Computed values

| crystal | symmetry | theory | result |
|---|---|---|---|
| AlB2-type BaGa2 | - | PBEsol | cell volume (Z = 1) 83.33 Å³; volume per atom 27.78 Å³ |
| La2BiAs | P4/mmm, tetragonal | r2SCAN-L | unit-cell volume (Z = 1) 132.8 Å³ |
| BaCa2O3 | Immm, orthorhombic | HSE06 | volume of the conventional unit cell 203.1 Å³; number of atoms in the cell 12 |
| HgReO3 | Pm-3m | SevenNet-0 (machine-learned potential) | cell volume V (Z = 1) 62.11 Å³ |
| Ga2SeS | C2/m | rev-vdW-DF2 | cell volume V 375.1 Å³; number of formula units Z 4 |
| NaF2H | R-3m | PBEsol | volume of the conventional unit cell (hexagonal axes) 143.0 Å³; number of atoms in the cell 12 |
| HfHSBr | R3m, rhombohedral | r2SCAN+rVV10 | unit cell volume (hexagonal axes, Z = 3) 212.2 Å³ |
| Pd3CoAg2 | P4/mmm, tetragonal | EAM (force field) | unit cell volume 89.39 Å³; number of atoms in the cell 6 |